DFT results

CaB2Te4 in I4/m
functional: PET-OMAD-S (machine-learned potential)
volume of the conventional unit cell (Z = 2): 366.5 Å³
volume per atom: 26.18 Å³

Ge₂Mg₃PtSi₃ in #189
functional: HISS
unit cell volume: 152.2 Å³
number of formula units Z: 1

As₂In₂KORb in #8
functional: SOGGA
unit cell volume (Z = 2): 364.3 Å³

MnSb in Cmcm
functional: PBEsol
unit-cell volume: 146.7 Å³
number of formula units Z: 4

Cs3Bi2 in C2/c
functional: PBEsol
cell volume: 992.2 Å³
number of atoms in the cell: 20

Nb₂Te₅Zn₂ in #1
functional: r²SCAN+rVV10
volume of the unit cell (63 atoms): 1682 Å³

RuSF in P3m1
functional: r²SCAN+rVV10
unit cell volume: 45.55 Å³
number of atoms in the cell: 3

BaBr₃Cs in #12
functional: HSEsol
unit cell volume: 821.6 Å³
number of formula units Z: 4

Ba3SiO in Pm-3m
functional: r2SCAN
unit cell volume: 157.7 Å³
number of atoms in the cell: 5

CsNO₃ in #59
functional: r²SCAN+rVV10
conventional cell volume (Z = 2): 167.4 Å³
volume per atom: 16.74 Å³

pyrite-type P₂Si in #205
functional: PET-OMat-S (machine-learned potential)
unit cell volume (12 atoms): 189.0 Å³

Cs₂LuO₄Sc in #164
functional: r2SCAN
volume of the unit cell: 135.6 Å³
number of atoms in the cell: 8
volume per atom: 16.95 Å³

AlLaSe₂ in #11
functional: TPSS
conventional cell volume (8 atoms): 194.7 Å³
volume per atom: 24.33 Å³

Ga₅InP₃Sb₃ in #156
functional: r²SCAN+SOC
unit cell volume (12 atoms): 304.5 Å³

Al₂As₂GaIn₃P₄ in #8
functional: PBEsol
unit-cell volume: 565.7 Å³
number of atoms in the cell: 24

Hf₂Ir₆Sc₃Ta in #65
functional: BEEF-vdW
unit cell volume (Z = 2): 411.3 Å³

C₂GeInTi₄ in #187
functional: SCAN
cell volume V: 112.4 Å³
number of atoms in the cell: 8

ordered LaPtSb₀.₂₅P₀.₇₅ in #44
functional: HSE06
unit cell volume (24 atoms): 531.1 Å³
volume per atom: 22.13 Å³

Pd₁₆Se₇ in #217
functional: PBEsol
unit cell volume (46 atoms): 760.8 Å³
volume per atom: 16.54 Å³

FMn₄O₇ in #5
functional: r²SCAN+U
unit-cell volume (Z = 4): 458.9 Å³

AsNiO₃ in #162
functional: r²SCAN+U
unit cell volume (10 atoms): 125.6 Å³
volume per atom: 12.56 Å³

ordered Sn₀.₂Si₀.₈C in #82
functional: PET-OMAD-S+D3(BJ) (machine-learned potential)
unit cell volume: 221.3 Å³
number of atoms in the cell: 20

LuRu₂Si₂Y in #99
functional: optB86b-vdW
volume of the conventional unit cell: 111.5 Å³
number of atoms in the cell: 6

CuInSe₂ in #156
functional: r2SCAN
cell volume V (4 atoms): 98.39 Å³

Fe₂NiW in #123
functional: optB88-vdW
volume of the conventional unit cell (Z = 1): 47.59 Å³

Au₃BiTe₄ in #12
functional: r2SCAN
cell volume (16 atoms): 442.5 Å³

O₄SiSn in #187
functional: SevenNet-0+D3(BJ) (machine-learned potential)
cell volume V: 272.4 Å³
number of formula units Z: 2

La2NiZn10 in I4/mmm
functional: PBE
cell volume V (26 atoms): 488.8 Å³

Al₂PSb in #156
functional: PBEsol
volume of the unit cell: 97.90 Å³
number of formula units Z: 1
volume per atom: 24.47 Å³

Ba₂NiPd in #160
functional: r²SCAN+rVV10
cell volume (hexagonal axes): 415.1 Å³
number of atoms in the cell: 12

Au₄LaY₃ in #166
functional: r2SCAN
volume of the conventional unit cell (hexagonal axes, 24 atoms): 578.9 Å³

Ru₂TaW₂ in #139
functional: r²SCAN+SOC
unit cell volume (Z = 2): 156.8 Å³